Simulation summary

palladium ditelluride (Pa-3) / r²SCAN / wavelength of the dip in reflectivity 400 nm / reflectance R(λ_dip) 47 %
NiUP2 (P4/nmm) / r²SCAN / D(E) averaged from about 0.2 eV below to about 0.2 eV above EF 0.638 states/eV per atom / spin polarization near the Fermi level 63.47 % / maximum local spin moment 1.703 μ_B
Mg2NTe (P6_3/mmc) / r²SCAN / spin polarization of the current (negative for minority spin) 0.00 % / smallest principal plasma frequency 0.15 eV / largest principal plasma frequency 6.91 eV / product of bulk resistivity and electron mean free path 17.0 10⁻¹⁶ Ω m² / ρλ along the best axis 11.3 10⁻¹⁶ Ω m² / rms Fermi velocity 9.85 10⁵ m/s
AuIr2Ti3 (P4/mmm) / r²SCAN / mean Bader basin volume V_Bader of Ti 9.7 Å^3 / mean Bader basin volume V_Bader of Ir 21.0 Å^3 / mean Bader basin volume V_Bader of Au 22.6 Å^3
IrCo3Hf2 (R-3m) / r²SCAN / real part ε1 of the complex permittivity for 633 nm light 0.62 / ε2 at 633 nm 31
TiCs2OF4 (Cmcm) / r²SCAN / √⟨u²⟩ per Cartesian component for Cs at 298 K 0.149 Å / √⟨u²⟩ per Cartesian component for Ti at 298 K 0.124 Å / √⟨u²⟩ per Cartesian component for O at 298 K 0.187 Å / √⟨u²⟩ per Cartesian component for F at 298 K 0.201 Å
AlAu6Sc5 (Immm) / r²SCAN / electronic density of states at the Fermi level N(EF) 0.52 per eV per atom
ZnSnP2(100)/Si3Ge(110) [diamond structure (100)] interface, lattice match 2 / r2SCAN+rVV10 with dielectric-dependent hybrid r2SCAN band edges (remark: not checked against measurements) / valence band offset (ZnSnP2 relative to Si3Ge) -0.74 eV / conduction band offset (ZnSnP2 relative to Si3Ge) 0.24 eV